At the GGA-PBEsol level, Co3 Ir1 Ta1 W1 (R3m, #160) shows a unit cell volume (hexagonal axes, Z = 3) of 231.4 Å³.
According to rev-vdW-DF2, As2 Se5 Sn2 (P-3m1, #164) has a unit cell volume of 222.9 Å³ and a number of atoms in the cell of 9.
At the r²SCAN level, Cl9 Cs3 P2 (P-3m1, #164) shows a unit cell volume of 421.9 Å³, a number of atoms in the cell of 14 and a volume per atom of 30.14 Å³.
According to r2SCAN+SOC, Cs2Ca2H2Cl3F (Cmme) has a unit cell volume of 1028 Å³, a number of formula units Z of 4 and a volume per atom of 25.71 Å³.
At the PET-OMAD-S (machine-learned potential) level, Al3 Co2 Si1 (Pn-3m, #224) shows a unit cell volume (12 atoms) of 167.9 Å³ and a volume per atom of 13.99 Å³.
At the GGA-PBEsol level, CaLa2TiO6 (R3) shows a unit cell volume (hexagonal axes) of 403.7 Å³ and a number of formula units Z of 3.
At the GGA-PBEsol level, Cu1 Nd2 Pt1 (Amm2, #38) shows a unit cell volume (8 atoms) of 178.7 Å³.
At the optB88-vdW level, Br6 Cr1 Cs2 (Fm-3m, #225) shows a unit cell volume of 1132 Å³, a number of formula units Z of 4 and a volume per atom of 31.44 Å³.
At the HSE level, Ga1 In3 N3 Sb1 (Pmm2, #25) shows a unit cell volume (Z = 1) of 141.2 Å³.
At the GGA-PBEsol level, ordered SrZr0.5Ti0.5O3 (Fm-3m, #225) shows a unit cell volume of 516.6 Å³ and a number of atoms in the cell of 40.
At the PET-OMat-S (machine-learned potential) level, Cd3 Mg2 S4 Se1 (Cm, #8) shows a unit cell volume of 512.3 Å³, a number of formula units Z of 2 and a volume per atom of 25.62 Å³.
According to GGA-PBEsol, Pd1 Si2 Ti1 (P21/m, #11) has a unit cell volume of 117.9 Å³ and a number of formula units Z of 2.
At the r²SCAN level, marcasite-type RuAs2 shows a unit cell volume (6 atoms) of 101.2 Å³.
At the GGA-PBEsol level, Cu1 Mg1 P1 (P4/nmm, #129) shows a unit cell volume of 88.72 Å³, a number of formula units Z of 2 and a volume per atom of 14.79 Å³.
According to r²SCAN, Ce1 Ga1 Pt1 (Pnma, #62) has a unit cell volume of 249.0 Å³ and a number of formula units Z of 4.
According to PBE+D3, Gd1 Pd3 (Pm-3m, #221) has a unit cell volume (Z = 1) of 68.20 Å³.
At the r²SCAN level, Sr3Y2Sb4 (Pnma) shows a unit cell volume (Z = 4) of 1293 Å³.
At the r2SCAN+SOC level, La2Cu2O5 (Pbam) shows a unit cell volume of 222.4 Å³ and a number of atoms in the cell of 18.
At the PET-OMAD-S (machine-learned potential) level, LaSc4Ga5 (P4/mmm) shows a unit cell volume (Z = 1) of 194.0 Å³.
According to GGA-PBEsol, Al1 In1 O3 (R3, #146) has a unit cell volume (hexagonal axes, Z = 6) of 325.9 Å³.
At the r2SCAN+rVV10 level, K2 O4 W1 (C2/m, #12) shows a unit cell volume of 497.0 Å³ and a number of atoms in the cell of 28.
According to r2SCAN+D3(BJ)-ATM, Ga3 N4 Y1 (R3m, #160) has a unit cell volume (hexagonal axes, Z = 3) of 308.3 Å³ and a volume per atom of 12.84 Å³.
At the GGA-PBEsol level, Cd1 Cs1 Pd5 S2 (P4/mmm, #123) shows a unit cell volume of 170.8 Å³ and a number of atoms in the cell of 9.
At the DFT-LDA level, A15 Nb3Te shows a unit cell volume of 142.2 Å³ and a number of formula units Z of 2.